monoclinic Zr2Ta2C3 (No. 12)
functional: PBEsol
lowest optical phonon frequency at Γ (imaginary shown as negative): 139.2 cm⁻¹

orthorhombic KAg2 (No. 74)
functional: HSE06
lowest optical phonon frequency at Γ (imaginary shown as negative): 43.09 cm⁻¹

kesterite CZTS
functional: PBEsol
lowest optical phonon frequency at Γ (imaginary shown as negative): 76.93 cm⁻¹

tetragonal Hf4Cr (No. 87), at 6 GPa
functional: SevenNet-0 (machine-learned potential)
lowest optical phonon frequency at Γ (imaginary shown as negative): 54.18 cm⁻¹

orthorhombic SbF3 (antimony trifluoride) (No. 40), at 0.5 GPa
functional: rVV10
lowest optical phonon frequency at Γ (imaginary shown as negative): 64.43 cm⁻¹

HfTaSe2Te2 (P2/m)
functional: r²SCAN+D3(BJ)
lowest optical phonon frequency at Γ (imaginary shown as negative): 73.06 cm⁻¹

SrAgCuGe2 (I-4m2)
functional: r2SCAN
lowest optical phonon frequency at Γ (imaginary shown as negative): 55.07 cm⁻¹

cubic TiV3CN3 (No. 221)
functional: SevenNet-l3i5 (machine-learned potential)
lowest optical phonon frequency at Γ (imaginary shown as negative): -125.3 cm⁻¹

tetragonal B2AsN (No. 115)
functional: rev-vdW-DF2
lowest optical phonon frequency at Γ (imaginary shown as negative): 315.4 cm⁻¹

monoclinic CdCuAg4 (No. 12)
functional: PET-MAD-S 1.6 (machine-learned potential)
lowest optical phonon frequency at Γ (imaginary shown as negative): 53.73 cm⁻¹

hexagonal MoSe3 (molybdenum triselenide) (No. 182)
functional: PBEsol
lowest optical phonon frequency at Γ (imaginary shown as negative): -69.29 cm⁻¹

hexagonal BaSi2 (barium disilicide) (No. 191), -1% axial strain in the [11-20] direction
functional: BEEF-vdW
lowest optical phonon frequency at Γ (imaginary shown as negative): -68.05 cm⁻¹

tetragonal YFe2P2 (No. 139), with the lattice vectors of YRu2P2
functional: HSE06
lowest optical phonon frequency at Γ (imaginary shown as negative): 121.0 cm⁻¹

tetragonal NbPtSi2 (No. 129)
functional: PBEsol
lowest optical phonon frequency at Γ (imaginary shown as negative): 67.20 cm⁻¹

hexagonal Nb6FeBi2 (No. 189)
functional: MACE-MPA-0 (machine-learned potential)
lowest optical phonon frequency at Γ (imaginary shown as negative): 46.84 cm⁻¹

rhombohedral HfSnPtSe6 (No. 146), under biaxial strain of +1.2% in the (0001) plane
functional: HSE06+D3(BJ)
lowest optical phonon frequency at Γ (imaginary shown as negative): 32.61 cm⁻¹

orthorhombic Al3PAsSb (No. 21), -1% axial strain in the [010] direction
functional: r2SCAN
lowest optical phonon frequency at Γ (imaginary shown as negative): 81.06 cm⁻¹
κl,avg (300 K): 30.86 W/mK
direction-averaged lattice contribution to the thermal conductivity at 300 K with every element isotopically pure: 31.39 W/mK

monoclinic Sr2Hf3O8 (No. 12), at 4.5 GPa
functional: PBEsol
lowest optical phonon frequency at Γ (imaginary shown as negative): 86.18 cm⁻¹
mean high-frequency relative permittivity: 3.874
mean long-wavelength refractive index: 1.968

cubic CaZrO3 (calcium zirconate) (No. 221), with the lattice vectors of CaGeO3
functional: r2SCAN
lowest optical phonon frequency at Γ (imaginary shown as negative): -356.4 cm⁻¹

monoclinic Ba2O2Te (No. 12)
functional: HISS
lowest optical phonon frequency at Γ (imaginary shown as negative): 60.20 cm⁻¹

trigonal Mg2SiO4 (magnesium orthosilicate) (No. 164), uniaxial strain ∥ [11-20]: +3.6%, transverse dimensions constant
functional: PBEsol
lowest optical phonon frequency at Γ (imaginary shown as negative): 145.1 cm⁻¹
mean high-frequency relative permittivity: 2.889
mean long-wavelength refractive index: 1.700
expt.: unstrained Mg2SiO4 (olivine): refractive index 1.651 (at 589 nm, mean index)

hexagonal Ti4GaC2P (No. 187)
functional: PBEsol
lowest optical phonon frequency at Γ (imaginary shown as negative): 107.8 cm⁻¹
ab-plane electron-phonon resistivity at 300 K: 19.93 μΩ cm
phonon-limited resistivity along the c axis at 300 K: 42.14 μΩ cm
λe-ph: 0.377
electronic mean free path at T = 300 K: 5.663 nm

ZnAl2SnAs4 (I-42m)
functional: r2SCAN
lowest optical phonon frequency at Γ (imaginary shown as negative): 84.77 cm⁻¹

Mn2CrSn (F-43m)
functional: HSE06
lowest optical phonon frequency at Γ (imaginary shown as negative): 134.5 cm⁻¹

tetragonal SrMo2Si2C (No. 123)
functional: SOGGA11
lowest optical phonon frequency at Γ (imaginary shown as negative): 131.8 cm⁻¹

Sn7Ge (I-42m)
functional: PET-OMAD-S (machine-learned potential)
lowest optical phonon frequency at Γ (imaginary shown as negative): 22.27 cm⁻¹

NaTaO2 (P63/mmc)
functional: r²SCAN+D3(BJ)
lowest optical phonon frequency at Γ (imaginary shown as negative): 62.60 cm⁻¹
mean high-frequency relative permittivity: 6.967
mean long-wavelength refractive index: 2.639

tetragonal AgCu2Al (No. 139)
functional: EAM (force field)
lowest optical phonon frequency at Γ (imaginary shown as negative): 142.2 cm⁻¹

cubic Rb2NaBeF6 (No. 225)
functional: PET-MAD-S 1.6 (machine-learned potential)
lowest optical phonon frequency at Γ (imaginary shown as negative): 98.70 cm⁻¹

monoclinic WGeSi (No. 12)
functional: SevenNet-l3i5 (machine-learned potential)
lowest optical phonon frequency at Γ (imaginary shown as negative): 102.1 cm⁻¹

cubic MnPt2Sn (No. 225)
functional: PET-OMat-S (machine-learned potential)
lowest optical phonon frequency at Γ (imaginary shown as negative): 47.55 cm⁻¹

orthorhombic Hf2NiAl (No. 25)
functional: PET-OMat-S (machine-learned potential)
lowest optical phonon frequency at Γ (imaginary shown as negative): 66.14 cm⁻¹